First-principles data

Rb2Fe(SO4)2·6H2O Tutton salt by r²SCAN+U → bulk modulus 26 GPa
ZrNi2Hg3 (P6/mmm) by PBEsol+DMFT → largest lasting moment of a d shell in the paramagnet 0.087 μB, largest instantaneous moment of a d shell 0.956 μB, mass enhancement of the quasiparticles 1.243